Simulation summary

| crystal | symmetry | theory | remark | result | experiment |
|---|---|---|---|---|---|
| Tc (10-10) [P63/mmc] on CsH (100) [Fm-3m] | - | r2SCAN+rVV10 | - | shortest interatomic distance across the interface 1.82 Å; interface dipole potential step ΔV 3.94 eV | - |
| Sr3LaRh8 | R3m | r²SCAN | - | elastic stiffness constant C11 182 GPa; elastic stiffness constant C12 95.8 GPa; elastic stiffness constant C13 94.0 GPa; elastic stiffness constant C33 191 GPa; elastic stiffness constant C44 38.7 GPa; elastic stiffness constant C14 -5.5 GPa | - |
| CaMnTe2O8 | C2/m | SCAN+rVV10 | - | cell volume per atom 14 Å3/atom | - |
| CuGa3P2Te2 | P-4m2 | HSE | - | calculated smallest direct gap 1.219 eV | - |
| pyrochlore-type PbTcO3 | - | r²SCAN | - | occupation n_6s per Pb atom 1.8; Pb 6s-band center vs. EF (occupied states) -7.48 eV; occupation n_6p per Pb atom 1.2; Pb 6p-band center vs. EF (occupied states) -3.60 eV; occupation n_4d per Tc atom 4.6; Tc 4d-band center vs. EF (occupied states) -4.32 eV | - |
| AuSbSe3 | C2/m | r2SCAN+rVV10 | - | shear modulus μ 13.3 GPa; E 34.2 GPa; ν 0.29; ρ 6.85 g/cm^3; bulk modulus B 24.3 GPa; universal elastic anisotropy index 3.4 | - |
| Na2TlScBr6 | R3 | r2SCAN+rVV10 | - | effective hole mass parallel to the ab plane 2.6 mₑ; hole effective mass along [001] 6.2 mₑ | - |
| Cu2ZnGeTe4 | Ama2 | r²SCAN | - | cell volume per atom 27 Å3/atom | - |
| (010)-oriented YPbGe surface | Cmcm | r²SCAN | - | surface energy σ 0.4 J m⁻² | - |
| BaCO3 (barium carbonate) | C2/m | r2SCAN shifted to the HSE06 gap | - | n(0) 1.64; electronic dielectric constant 2.68; n at 589 nm 1.65; Δn (long-wavelength limit) 0.155; Δn(589 nm) 0.164; Abbe's number 63 | BaCO3 (aragonite type, Pnma): refractive index = 1.62 (average over the principal directions); BaCO3 (witherite, Pnma): size of the birefringence = 0.148 (single crystal, at 589 nm) |
| SrIr2GaGe | P4/nmm | r²SCAN | - | Drude plasma frequency 4.05 eV; RMS Fermi velocity 5.84 ×10⁵ m/s; ρ0 × λ 17.7 ×10⁻¹⁶ Ω m²; min. plasma freq. 3.61 eV; largest intraband plasma frequency 4.25 eV; product of bulk resistivity and mean free path (ρ0λ) along the optimal axis 15.6 ×10⁻¹⁶ Ω m² | - |
| LaCoH6 | R-3m | PET-OMat-S (machine-learned potential) | - | K0 68 GPa | - |
| K2LiBS3 | C2 | r2SCAN shifted to the HSE06 gap | - | n(0) 1.86; electronic dielectric constant 3.47; n at 589 nm 1.92; Δn (long-wavelength limit) 0.171; Δn(589 nm) 0.198; Abbe's number 22 | - |
| AgMg2GaS4 | I-42m | r²SCAN | signs depend on the cell's orientation | lattice contribution to the linear electro-optic coefficient r63 0.63 pm/V; lattice contribution to the linear electro-optic coefficient r41 0.22 pm/V | - |
| ordered InP0.5Sb0.5 | R3m | r²SCAN | - | lowest zone-centre optic mode frequency (negative when imaginary) 29.93 cm⁻¹ | - |
| 1L α-In2Se3 (octahedral In down) in contact with Os (0001) | - | r2SCAN+rVV10 with HSE06 band edges | the sheet didn't stay whole; this method failed a lab check: a barrier's change between two contacts, against spectra | Ec − EF at the interface -0.170 eV; EF − Ev at the interface 1.71 eV | - |